Task: estimate the r2SCAN result for Ti₄CuO₂ (Cmcm, no. 63).
Answer: total magnetic moment per atom 0.00 Bohr magnetons per atom

Q: What does r2SCAN give for Ba₃Mg₄In₄ (Immm, no. 71)?
A: The total magnetic moment per atom is 0.00 Bohr magnetons per atom.

Task: estimate the r2SCAN+rVV10 result for tetragonal TiSnO3 (P4mm).
Answer: total magnetic moment per atom 0.00 Bohr magnetons per atom

Q: What does r2SCAN give for V6CoSe2 (P-62m) (on the lattice of Ti6CoSe2) (remark: doubtful: two programs disagree under PBEsol)?
A: The total magnetic moment per atom is 0.16 Bohr magnetons per atom.

Q: What does r2SCAN+rVV10 give for Pt9As8 (Fm-3m)?
A: The total magnetic moment per atom is 0.00 Bohr magnetons per atom.

Q: What does r2SCAN give for Cu₃CoCr₈Se₁₆ (P4̄m2, no. 115)?
A: The total magnetic moment per atom is 0.68 Bohr magnetons per atom.

Task: estimate the r2SCAN+rVV10 result for Y2Mg2Si2Te (P63/mmc).
Answer: total magnetic moment per atom 0.00 Bohr magnetons per atom

Task: estimate the AM05 result for CuAl2-type diiron boride.
Answer: total magnetic moment per atom 1.06 Bohr magnetons per atom
When Fe2B (I4/mcm) is measured, the saturation moment per atom is 1.27 μB (CuAl2 type).